compound  space group  system  theory  result  experimental value
cubic Ta3Cr3N  Fd-3m, cubic  Va(N) migration, path: the easiest  r2SCAN on a learned potential's paths  migration energy barrier 3.29 eV  -
orthorhombic Gd4GaSbS9  Aea2, orthorhombic  -  PBE0  calculated Eg^dir 3.87 eV  band gap 2.41 eV (orthorhombic)
orthorhombic MgSeO4  Pnma, orthorhombic  substitutional Dy impurity at the Mg site (Dy(Mg)), host decomposition products as atomic reservoirs  r2SCAN with HSE06 band edges  formation energy at the VBM for charge state +1 -1.77 eV; formation energy at the VBM for charge state -1 6.83 eV  -
orthorhombic YSiO2N  Cmcm, orthorhombic  -  r2SCAN meta-GGA  DOS effective mass md* of the conduction band 0.52 mₑ; 300 K effective density of conduction-band states NC 9.4e+18 cm^-3; CB1–CB2 separation 0.63 eV; effective mass of holes 1.4 mₑ; effective hole mass for density of states calculations 1.6 mₑ; effective density of states at the valence band edge at 300 K 5.2e+19 cm^-3  -